{"formula": "Ag5Ga2Sn2", "sg": "P-1", "xc": "r²SCAN", "average Bader charge of Ag [e]": -0.16, "average Bader charge of Ga [e]": 0.16, "average Bader charge of Sn [e]": 0.24}
{"formula": "CsBaB3O6", "sg": "P321", "xc": "r²SCAN", "average Bader charge of Cs [e]": 0.89, "average Bader charge of Ba [e]": 1.67, "average Bader charge of B [e]": 2.40, "average Bader charge of O [e]": -1.63}
{"formula": "SnAgLa", "sg": "#187", "xc": "r²SCAN", "average Bader charge of La [e]": 1.47, "average Bader charge of Ag [e]": -0.71, "average Bader charge of Sn [e]": -0.77}
{"formula": "Hg5At2", "sg": "#12", "xc": "r²SCAN+rVV10", "average Bader charge of Hg [e]": 0.08, "average Bader charge of At [e]": -0.20}
{"formula": "FeRh12B6", "sg": "Im-3", "xc": "r²SCAN", "average Bader charge of Fe [e]": 0.69, "average Bader charge of Rh [e]": -0.13, "average Bader charge of B [e]": 0.15}
{"formula": "GaFeU", "sg": "#189", "xc": "r²SCAN", "average Bader charge of U [e]": 0.96, "average Bader charge of Fe [e]": -0.55, "average Bader charge of Ga [e]": -0.41}
{"formula": "KCaPuF6", "sg": "P-31c", "xc": "r²SCAN+U", "average Bader charge of K [e]": 0.91, "average Bader charge of Ca [e]": 1.68, "average Bader charge of Pu [e]": 2.30, "average Bader charge of F [e]": -0.81}
{"formula": "Pd3Zr5", "sg": "#47", "xc": "r²SCAN", "average Bader charge of Zr [e]": 0.99, "average Bader charge of Pd [e]": -1.50}
{"formula": "Mn5Rh6As", "sg": "Immm", "xc": "r²SCAN", "average Bader charge of Mn [e]": 0.83, "average Bader charge of Rh [e]": -0.70, "average Bader charge of As [e]": 0.03}
{"formula": "TiZnY2O6", "sg": "#146", "xc": "r²SCAN", "average Bader charge of Y [e]": 2.25, "average Bader charge of Zn [e]": 1.35, "average Bader charge of Ti [e]": 2.31, "average Bader charge of O [e]": -1.36}
{"formula": "Pr3CBr5", "sg": "#2", "xc": "r²SCAN+rVV10", "average Bader charge of Pr [e]": 1.72, "average Bader charge of C [e]": -1.45, "average Bader charge of Br [e]": -0.74}
{"formula": "CaNa2I2Br2", "sg": "#12", "xc": "r²SCAN+rVV10", "average Bader charge of Na [e]": 0.87, "average Bader charge of Ca [e]": 1.55, "average Bader charge of I [e]": -0.80, "average Bader charge of Br [e]": -0.84}
{"formula": "NbNi6Ga", "sg": "P4/mmm", "xc": "r²SCAN", "average Bader charge of Nb [e]": 1.29, "average Bader charge of Ni [e]": -0.29, "average Bader charge of Ga [e]": 0.43}
{"formula": "PuCs4Br6", "sg": "#64", "xc": "r²SCAN+U", "average Bader charge of Cs [e]": 0.85, "average Bader charge of Pu [e]": 1.48, "average Bader charge of Br [e]": -0.81}
{"formula": "La2Au4ZnBi", "sg": "P-3m1", "xc": "r²SCAN", "average Bader charge of La [e]": 1.67, "average Bader charge of Au [e]": -0.89, "average Bader charge of Zn [e]": 0.33, "average Bader charge of Bi [e]": -0.13}
{"formula": "CrGeON", "sg": "#26", "xc": "r²SCAN", "average Bader charge of Cr [e]": 0.68, "average Bader charge of Ge [e]": 2.29, "average Bader charge of O [e]": -1.31, "average Bader charge of N [e]": -1.67}
{"formula": "Y2Sc5Ir3", "sg": "Cmc21", "xc": "r²SCAN", "average Bader charge of Y [e]": 1.47, "average Bader charge of Sc [e]": 1.40, "average Bader charge of Ir [e]": -3.31}
{"formula": "TlCmTe2", "sg": "#166", "xc": "r²SCAN+rVV10", "average Bader charge of Tl [e]": 0.49, "⟨q_Bader⟩(Cm) [e]": 1.63, "average Bader charge of Te [e]": -1.06}
{"formula": "CaCu2ZnGa", "sg": "Imm2", "xc": "r²SCAN", "average Bader charge of Ca [e]": 1.42, "average Bader charge of Cu [e]": -0.45, "average Bader charge of Zn [e]": -0.16, "average Bader charge of Ga [e]": -0.36}
{"formula": "Co2YP2", "sg": "#129", "xc": "r²SCAN", "average Bader charge of Y [e]": 1.74, "average Bader charge of Co [e]": -0.11, "average Bader charge of P [e]": -0.76}
{"formula": "SnRh5Sc6", "sg": "#71", "xc": "r²SCAN", "average Bader charge of Sc [e]": 1.56, "average Bader charge of Rh [e]": -1.66, "average Bader charge of Sn [e]": -1.07}
{"formula": "SnZn2AuCa", "sg": "#107", "xc": "r²SCAN", "average Bader charge of Ca [e]": 1.45, "average Bader charge of Au [e]": -1.21, "average Bader charge of Zn [e]": 0.16, "average Bader charge of Sn [e]": -0.55}
{"formula": "Ag3Pd2Ba3", "sg": "#63", "xc": "r²SCAN", "average Bader charge of Ba [e]": 1.26, "average Bader charge of Pd [e]": -0.94, "average Bader charge of Ag [e]": -0.63}
{"formula": "Ga3CoSr", "sg": "#194", "xc": "r²SCAN", "average Bader charge of Sr [e]": 1.28, "average Bader charge of Co [e]": -0.60, "average Bader charge of Ga [e]": -0.23}